Computed values

1. F<sub>6</sub>NaRh in R-3, under biaxial strain of +0.5% in the (0001) plane: DFT-r2SCAN (remark: doubtful: the cell may not be fully relaxed) total energy per atom referenced to zero strain -0.121 meV per atom